First-principles data

According to r2SCAN+U+rVV10, Br8InTi2 (space group C2/m) has a unit cell volume (22 atoms) of 761.9 Å³.
At the r2SCAN level, H5Pd2Rh (space group P3m1) shows a conventional cell volume (8 atoms) of 60.96 Å³.
According to PBEsol, Ag3Br6Cl2I (space group C2/m) has a unit cell volume of 672.5 Å³, a number of atoms in the cell of 24 and a volume per atom of 28.02 Å³.
At the PBEsol level, GeNi2PtSi2 (space group Pm) shows a unit cell volume (12 atoms) of 154.8 Å³.
According to BEEF-vdW, Ba2GePd (space group R3m) has a unit cell volume (hexagonal axes, 12 atoms) of 485.4 Å³.
According to optB88-vdW, Br2Cl4Cs2Hf (space group C2/m) has a conventional cell volume of 576.5 Å³ and a number of formula units Z of 2.
According to PET-OMat-S (machine-learned potential), AlMg2Pd (space group P6_3/mmc) has a unit cell volume (8 atoms) of 146.1 Å³.
At the PBE level, C3N3Nb4Ta2 (space group P3m1) shows a unit cell volume (12 atoms) of 131.2 Å³.
At the rev-vdW-DF2 level, S (space group R-3) shows a unit cell volume (hexagonal axes, 18 atoms) of 405.4 Å³.
At the r2SCAN level, Be2N2Zn (space group I-4m2) shows a unit cell volume of 183.4 Å³, a number of formula units Z of 4 and a volume per atom of 9.170 Å³.
At the PBEsol+D3(BJ) level, K3Li3P2 (space group R-3m) shows a unit cell volume (hexagonal axes) of 580.2 Å³ and a number of formula units Z of 3.
According to r2SCAN+rVV10, yttrium pyrosilicate (Y2Si2O7) (space group C2) has a unit cell volume (88 atoms) of 1080 Å³ and a volume per atom of 12.27 Å³.
According to PET-MAD-S 1.6+D3(BJ) (machine-learned potential), Al7N2P3As2 (space group Cm) has a volume of the unit cell (Z = 2) of 484.2 Å³.
According to r2SCAN+U+rVV10, brannerite-type ZnV2O6 (space group C2/m) has a unit-cell volume of 193.7 Å³, a number of formula units Z of 2 and a volume per atom of 10.76 Å³.
At the r2SCAN level, ScFe2Ga2C (space group P4/mmm) shows a volume of the unit cell (Z = 1) of 79.98 Å³.
At the r2SCAN level, Ga2SiN3 (space group Pmn21) shows a unit cell volume (24 atoms) of 279.1 Å³.